Simulation summary

MEAM (force field) gives V3Co7 (space group C2/m) a unit cell volume (20 atoms) of 225.5 Å³.